DFT results

When lithium cerium antimonide (Li3CeSb2) (space group P-3m1, trigonal) is calculated with MACE-MPA-0 (machine-learned potential), the unit cell volume is 134.1 Å³ and the number of formula units Z is 1.

When ytterbium nickel silicide (YbNi2Si2) (space group I4/mmm, tetragonal) is calculated with DFT-PBEsol, the unit cell volume (Z = 2) is 144.1 Å³ and the volume per atom is 14.41 Å³.

When cesium potassium neptunium chloride (CsKNpCl6) (space group P-31c, trigonal) is calculated with r2SCAN+U, the unit cell volume (18 atoms) is 645.3 Å³.

We ran HSE06+D3 on indium gallium telluride (InGaTe2) (space group P3m1, trigonal) and found that its unit cell volume (16 atoms) is 539.3 Å³.

We ran DFT-HSE06 on Ba2MgF6 (space group I4/mmm) and found that its unit cell volume is 270.2 Å³ and its number of atoms in the cell is 18.

When BaVSbO6 (space group P312) is calculated with DFT-r2SCAN, the unit cell volume is 133.7 Å³ and the number of atoms in the cell is 9.

When the Sr-Au-Al compound SrAu3Al2 (space group Pnma, orthorhombic) is calculated with DFT-r2SCAN, the unit cell volume (24 atoms) is 502.8 Å³.

We ran PET-OMAD-S (machine-learned potential) on the Ir-Rh-Al compound IrRhAl2 (space group P4/mmm, tetragonal) and found that its unit cell volume is 52.93 Å³ and its number of formula units Z is 1.

When BePbPSb (space group Cc) is calculated with DFT-PBEsol, the unit cell volume is 387.1 Å³ and the number of atoms in the cell is 16.

When strontium magnesium silicide (SrMgSi) (space group Pnma, orthorhombic) is calculated with DFT-r2SCAN, the unit cell volume (Z = 4) is 303.4 Å³.

When VW2CN2 (space group C2) is calculated with DFT-HSE06, the unit cell volume is 114.8 Å³ and the number of formula units Z is 2.

We ran revPBE on Li2SbNbO6 (space group R3, rhombohedral) and found that its unit cell volume (hexagonal axes) is 335.4 Å³ and its number of atoms in the cell is 30.